First-principles data

When Ga2AgZr [P4/mmm] (+1.5% (001) biaxial strain) is calculated with r²SCAN, the out-of-plane strain normal to (001) is -1.365 %.
When Zn3Hg2Te5 [I-4m2] (-3% (001) biaxial strain) is calculated with r²SCAN, the out-of-plane strain normal to (001) is 3.477 %.
When Fe5Si7 [I4mm] (-1% (001) biaxial strain) is calculated with GGA-PBEsol, the out-of-plane strain normal to (001) is 1.249 %.
When ZrAl3-type InPd3 (-1% (001) biaxial strain) is calculated with r²SCAN, the out-of-plane strain normal to (001) is 1.500 %.
When HfTiO4 [P-421m] (+0.5% biaxial strain in the (001) plane) is calculated with GGA-PBEsol, the out-of-plane strain normal to (001) is -0.305 %.
We ran HSE on CoHgC4N4Se4 [I-4] (-1.6% (001) biaxial strain) and found that its out-of-plane strain normal to (001) is 2.227 %.
We ran HSE on MgLi2SiS4 [I-4] (+2% (001) biaxial strain) and found that its out-of-plane strain normal to (001) is -2.630 %.